DFT results

Compound  Method  Density ρ [g/cm³]  Decomposition energy (negative if stable) [meV per atom]  Cohesive energy per atom [eV atom⁻¹]
half-Heusler YNiSb  r2SCAN meta-GGA  7.05  -57  4.76